First-principles data

[r2SCAN meta-GGA] Cu8Au4Ga (space group Pmm2): electronic density of states N(EF) with SO coupling = 0.26 per eV per atom
[r2SCAN meta-GGA] SrIr2Al2 (space group I4/mmm): electronic density of states N(EF) with SO coupling = 0.45 per eV per atom
[r2SCAN meta-GGA] MgCuSn (space group F-43m): electronic density of states N(EF) with SO coupling = 0.33 per eV per atom
[r2SCAN meta-GGA] Sr2CaRh4Sn3 (space group P-4m2): electronic density of states N(EF) with SO coupling = 0.46 per eV per atom
[r2SCAN meta-GGA] Ba2AuZn6Al (space group C2/m): electronic density of states N(EF) with SO coupling = 0.42 per eV per atom
[r2SCAN meta-GGA] Ca8Rh2Au3 (space group Cmmm): electronic density of states N(EF) with SO coupling = 0.36 per eV per atom
[r2SCAN meta-GGA] Ir3In2S2 (space group R-3m): electronic density of states N(EF) with SO coupling = 0.62 per eV per atom
[r2SCAN+rVV10] SrPdSb (space group P-6m2): electronic density of states N(EF) with SO coupling = 0.49 per eV per atom
[r2SCAN meta-GGA] TaNbMoCr (space group F-43m): electronic density of states N(EF) with SO coupling = 0.76 per eV per atom
[r2SCAN meta-GGA] Ti5AuAl2 (space group I4/mmm): electronic density of states N(EF) with SO coupling = 0.70 per eV per atom
[r2SCAN+rVV10] RhAu2Bi4 (space group C2/m): electronic density of states N(EF) with SO coupling = 0.44 per eV per atom
[r2SCAN meta-GGA] MgSbH (space group P2/m): electronic density of states N(EF) with SO coupling = 0.16 per eV per atom
[r2SCAN meta-GGA] Fr2Rh3O4 (space group Fmmm): electronic density of states N(EF) with SO coupling = 0.25 per eV per atom
[r2SCAN meta-GGA] Y2IrAu3Ga4 (space group P-4m2): electronic density of states N(EF) with SO coupling = 0.42 per eV per atom
[r2SCAN meta-GGA] LaMn4Sn6 (space group I-42m): electronic density of states N(EF) with SO coupling = 0.66 per eV per atom
[r2SCAN meta-GGA] SrPd4Te2 (space group P4_2/mnm): electronic density of states N(EF) with SO coupling = 0.50 per eV per atom